Simulation summary

titanium zinc carbide Ti2Zn2C [R-3m, rhombohedral] by r2SCAN meta-GGA → absolute value of the nuclear quadrupole coupling constant of zinc 13.7 MHz, highest pure quadrupole resonance frequency of zinc 4.11 MHz, principal EFG component Vzz at the C site 0.47 ×10²¹ V/m², EFG asymmetry parameter η at the C site 0.00
potassium europium chromium oxide KEuCr2O8 [C2/m, monoclinic] by r2SCAN meta-GGA → absolute value of the nuclear quadrupole coupling constant of chromium 3.99 MHz, highest pure quadrupole resonance frequency of chromium 2.21 MHz
gallium hafnium molybdenum oxide GaHfMoO6 [P4_2nm, tetragonal] by r2SCAN+U → absolute value of the nuclear quadrupole coupling constant of hafnium 1641 MHz, highest pure quadrupole resonance frequency of hafnium 344 MHz, principal EFG component Vzz at the Mo site 7.36 ×10²¹ V/m², EFG asymmetry parameter η at the Mo site 0.74, absolute value of the nuclear quadrupole coupling constant of molybdenum 3.91 MHz, highest pure quadrupole resonance frequency of molybdenum 1.08 MHz
Pd5AlSb [P4/mmm] by r2SCAN meta-GGA → absolute value of the nuclear quadrupole coupling constant of antimony 25.3 MHz, highest pure quadrupole resonance frequency of antimony 7.59 MHz
LaNiCuSn2 [P4/nmm] by r2SCAN meta-GGA → absolute value of the nuclear quadrupole coupling constant of nickel 6.57 MHz, highest pure quadrupole resonance frequency of nickel 3.28 MHz, principal EFG component Vzz at the Cu site -1.55 ×10²¹ V/m², EFG asymmetry parameter η at the Cu site 0.00, absolute value of the nuclear quadrupole coupling constant of copper 8.23 MHz, highest pure quadrupole resonance frequency of copper 4.12 MHz
LiGe [I41/a] by r2SCAN meta-GGA → absolute value of the nuclear quadrupole coupling constant of germanium 48.8 MHz, highest pure quadrupole resonance frequency of germanium 8.12 MHz
rubidium calcium manganese iodide RbCaMnI5 [C2/c, monoclinic] by r2SCAN+U+rVV10 → absolute value of the nuclear quadrupole coupling constant of calcium 2.14 MHz, highest pure quadrupole resonance frequency of calcium 0.456 MHz, principal EFG component Vzz at the Mn site -1.41 ×10²¹ V/m², EFG asymmetry parameter η at the Mn site 0.20, absolute value of the nuclear quadrupole coupling constant of manganese 11.2 MHz, highest pure quadrupole resonance frequency of manganese 3.34 MHz
chromium nickel germanide CrNiGe [P-62m, hexagonal] by r2SCAN meta-GGA → absolute value of the nuclear quadrupole coupling constant of nickel 5.48 MHz, highest pure quadrupole resonance frequency of nickel 3.10 MHz